r2SCAN with spin–orbit coupling run on Ru3Co3ScP4 [P-6m2] finished: orbital magnetic moment of ruthenium with spins along the a axis = -0.005 Bohr magnetons
r2SCAN with spin–orbit coupling run on Y2FeNiC [P4/mmm] finished: mL(Fe) with spins along the c direction = 0.040 Bohr magnetons, mL(Ni) with spins along the c direction = 0.054 Bohr magnetons, orbital magnetic moment of nickel with spins along the a axis = 0.043 Bohr magnetons
r2SCAN with spin–orbit coupling run on CuCo2Zr [P4/mmm] finished: mL(Zr) with spins along the c direction = -0.004 Bohr magnetons, mL(Co) with spins along the c direction = 0.031 Bohr magnetons, orbital magnetic moment of zirconium with spins along the a axis = -0.006 Bohr magnetons, orbital magnetic moment of cobalt with spins along the a axis = 0.040 Bohr magnetons
r2SCAN with spin–orbit coupling run on L21 GaFeCo2 finished: orbital magnetic moment of cobalt with spins along the a axis = 0.035 Bohr magnetons, orbital magnetic moment of iron with spins along the a axis = 0.039 Bohr magnetons
r2SCAN with spin–orbit coupling run on Co4HfGe2 [P4_2/mnm] finished: mL(Co) with spins along the c direction = 0.084 Bohr magnetons, orbital magnetic moment of cobalt with spins along the a axis = 0.067 Bohr magnetons
r2SCAN with spin–orbit coupling run on Sn4CuNi15 [P4/mmm] finished: mL(Cu) with spins along the c direction = 0.004 Bohr magnetons, orbital magnetic moment of copper with spins along the a axis = 0.003 Bohr magnetons
r2SCAN with spin–orbit coupling run on Ir3Co [P4/mmm] finished: mL(Co) with spins along the c direction = 0.078 Bohr magnetons
r2SCAN with spin–orbit coupling run on Sc4Co2NiGa [R-3m] finished: mL(Co) with spins along the c direction = 0.050 Bohr magnetons, mL(Ni) with spins along the c direction = 0.033 Bohr magnetons, orbital magnetic moment of cobalt with spins along the a axis = 0.050 Bohr magnetons, orbital magnetic moment of nickel with spins along the a axis = 0.034 Bohr magnetons